crystal & space group & case & method & remark & result \\
\hline
LaMgNiCd & Cmc2_1 & - & r2SCAN meta-GGA & - & volume-normalised absorption cross-section of a small spherical particle in water over 400–700 nm 16 μm²/μm³; volume-normalised absorption cross-section of a small spherical particle in water over 700–1350 nm 5.7 μm²/μm³ \\
CaAsO2Cl & P2_1/m & - & HSE06 hybrid DFT & - & calculated smallest direct gap 5.42 eV; calculated band gap with SOC 4.79 eV \\
NaLaScTaO6 & Pc & - & DFT-LDA & - & compression modulus 169 GPa \\
YZrCu2Ga2 & P-6m2 & - & DFT (PBEsol) & - & lowest optical phonon frequency at Γ (imaginary shown as negative) 72.96 cm-1 \\
Pb9(ClO4)2F16 & R-3 & - & r2SCAN shifted to the HSE06 gap+SOC & - & optical absorption edge at 1 μm⁻¹ (direct transitions only) 5.80 eV; calculated absorption edge offset above E_g 0.06 eV; optical absorption edge at 10 μm⁻¹ (direct transitions only) 5.87 eV; 589 nm absorption coefficient due to k-conserving transitions 0.00 per μm; ideal solar cell efficiency η (thickness L = 0.5 μm, direct absorption) 0.0 % \\
BiCuS & P1 & - & r2SCAN meta-GGA & only rough, in a semimetal & principal plasma energy ratio ħω_p,mid/ħω_p,max 0.73 \\
KNaAgSb & P2_1/m & - & r2SCAN+rVV10 & - & conduction-band effective mass along b 0.16 m₀; effective mass m_n* for electrons 5° away from the c axis 0.64 m₀; electron eff. mass (5° off the (100) normal) 0.94 m₀ \\
SrMg3TiN4 & I41/a & Ho on Sr's site, in the growth that favours it most & r2SCAN with HSE06 band edges & further charges may be stable & E_form at the VBM (q = +1) -0.89 eV; E_form at the VBM (q = 0) 2.12 eV; E_form at the VBM (q = -1) 5.74 eV; E_form at the VBM (q = -2) 9.32 eV; E_form at the VBM (q = -3) 13.06 eV \\
Y3Sc7O14 & Amm2 & - & r2SCAN meta-GGA & - & formation energy from the elements -3.72 eV atom⁻¹ \\
V2ReMn & Fm-3m & - & r2SCAN meta-GGA & - & maximum atomic magnetic moment μ_max 2.65 μB; saturation magnetic polarisation J_s 0.04 T; absolute DOS spin polarization at E_F 26 % \\
WTi3C4 & I4/mmm & (100) surface, 4.3 Å film & HSE12s & doubtful & near-Fermi-level density of states (DOS, window half-width ≈ 0.2 eV) 0.265 states/eV per atom \\
CrPd6Au & P4/mmm & - & r2SCAN meta-GGA & - & chromium 3d occupation number per atom 4.8; barycentre of the filled part of the Cr 3d band referenced to the Fermi energy -1.85 eV; palladium 4d occupation number per atom 9.3; barycentre of the filled part of the Pd 4d band referenced to the Fermi energy -2.55 eV; gold 5d occupation number per atom 9.7; barycentre of the filled part of the Au 5d band referenced to the Fermi energy -4.03 eV \\